## TlErS2 (R-3m), (0001) surface, ending in half a plane of Tl over S, from the bulk band edges
r2SCAN+rVV10 results
remark: 4f levels left out
surface EA: 2.40 eV